DFT results

compound; space group; measured; method; result
orthorhombic Cr2Ca3O7; Cmc2_1; -; r2SCAN+U; "hole mass (along b) 2.7 m_e; hole mass (along c) 2.7 m_e"
Li2MnS3; C2/m; -; r²SCAN; "hole mass (along b) 0.76 m_e; hole mass (at 6° from the normal to the bc plane) 0.79 m_e; hole mass (at 6° from c) 1.4 m_e"
monoclinic VZnAs2O7; P2_1/c; -; r2SCAN+U; "hole mass (along a) 4.1 m_e; hole mass (along b) 33 m_e"
trigonal GdCs3Sb2O6; P-3m1; -; r²SCAN; "hole mass (in the ab plane) 0.97 m_e; hole mass (along c) 1.7 m_e"
monoclinic Y2SrSi2S8; Cc; -; r²SCAN; "hole mass (at 16° from c) 3.7 m_e; hole mass (along b) 9.4 m_e; hole mass (at 16° from the normal to the bc plane) 11 m_e"
orthorhombic MgLa2H8; Immm; -; r²SCAN; "hole mass (along c) 0.40 m_e; hole mass (along a) 0.42 m_e; hole mass (along b) 0.46 m_e"
rhombohedral Cr2HgBaO8; R-3; -; r²SCAN; hole mass (in the ab plane) 3.2 m_e
Cu2ZnSiSe2S2; Fmm2; -; r²SCAN; "hole mass (along a) 0.41 m_e; hole mass (along c) 0.97 m_e; hole mass (along b) 2.3 m_e"
monoclinic BiAgRbF5; C2/c; -; r²SCAN; "hole mass (at 10° from [101]) 2.2 m_e; hole mass (along b) 2.3 m_e; hole mass (along [10−1]) 4.7 m_e"
Ra3CaF8; I4/mmm; -; r²SCAN; "hole mass (in the ab plane) 4.9 m_e; hole mass (along c) 3.5 m_e"
tetragonal InBaLiSb2; I-4m2; -; r2SCAN+rVV10; "hole mass (in the ab plane) 1.1 m_e; hole mass (along c) 0.052 m_e"
monoclinic C11H14O8; P2_1; -; r2SCAN+rVV10; "hole mass (at 5° from c) 3.3 m_e; hole mass (at 5° from the normal to the bc plane) 16 m_e; hole mass (along b) 38 m_e"
tetragonal TiBaN2; P4/nmm; -; r²SCAN; hole mass (in the ab plane) 0.60 m_e
triclinic C10H7ClN4O7; P-1; -; r2SCAN+rVV10; "hole mass (at 10° from a) 10 m_e; hole mass (at 12° from b) 22 m_e; hole mass (at 16° from the normal to the ab plane) 36 m_e"
trigonal InCaCsBr6; P312; -; r2SCAN+rVV10; "hole mass (in the ab plane) 8.4 m_e; hole mass (along c) 27 m_e"
trigonal MgLa6Ge2S14; P3; -; r²SCAN; "hole mass (in the ab plane) 1.9 m_e; hole mass (along c) 0.38 m_e"
Na2CaP2O7; P-1; -; r²SCAN; "hole mass (at 7° from the normal to the bc plane) 9.9 m_e; hole mass (at 14° from b) 29 m_e"
monoclinic HfFeAcO5; C2/c; -; r2SCAN+U; "hole mass (along [101]) 2.0 m_e; hole mass (at 5° from [10−1]) 7.9 m_e; hole mass (along b) 43 m_e"
orthorhombic C10H10AgBF4N4S; P2_12_12; -; r2SCAN+rVV10; "hole mass (along b) 10 m_e; hole mass (along a) 12 m_e; hole mass (along c) 21 m_e"
orthorhombic Lu2SeS2; Immm; -; r2SCAN+rVV10; "hole mass (along a) 0.47 m_e; hole mass (along c) 0.47 m_e; hole mass (along b) 1.4 m_e"
tetragonal NiNa2H4; I4/mmm; -; r²SCAN; "hole mass (in the ab plane) 15 m_e; hole mass (along c) 2.8 m_e"
C12H32Cl2CuN4O8; P-1; -; r2SCAN+rVV10; hole mass (at 16° from the normal to the ab plane) 17 m_e
trigonal SnNiZnF6; P312; -; r2SCAN+U; "hole mass (in the ab plane) 1.7 m_e; hole mass (along c) 1.5 m_e"
monoclinic NaCs5Cl6; C2/m; -; r2SCAN+rVV10; "hole mass (along a) 5.0 m_e; hole mass (normal to the ab plane) 6.2 m_e; hole mass (along b) 7.9 m_e"
tetragonal TiGdNaO4; P4/nmm; -; r²SCAN; "hole mass (in the ab plane) 2.5 m_e; hole mass (along c) 44 m_e"
triclinic V2Lu2O7; P1; -; r2SCAN+U; "hole mass (at 6° from [10−1]) 1.4 m_e; hole mass (at 9° from the normal to the ac plane) 4.8 m_e; hole mass (at 19° from [101]) 11 m_e"
huntite-type ErFe3B4O12; R32; -; r2SCAN+U; "hole mass (in the ab plane) 3.4 m_e; hole mass (along c) 4.8 m_e"
Se; C2221; Se (trigonal, P3121): hole mass 1.4 m_e (density-of-states); r2SCAN+rVV10; "hole mass (along c) 0.89 m_e; hole mass (along a) 0.94 m_e; hole mass (along b) 1.2 m_e"
triclinic V2AuO6; P-1; -; r2SCAN+U; "hole mass (at 26° from [11−1]) 7.5 m_e; hole mass (at 19° from [011]) 27 m_e; hole mass (at 14° from [1−11]) 36 m_e"
tetragonal FeMnK2Cl6; I4/m; -; r2SCAN+U; hole mass (in the ab plane) 4.6 m_e
tetragonal YNaF4; P4/mmm; -; r²SCAN; "hole mass (in the ab plane) 1.9 m_e; hole mass (along c) 20 m_e"
monoclinic USc2Na2Se6; C2/m; -; r2SCAN+rVV10; "hole mass (along b) 3.2 m_e; hole mass (along a) 4.1 m_e; hole mass (normal to the ab plane) 39 m_e"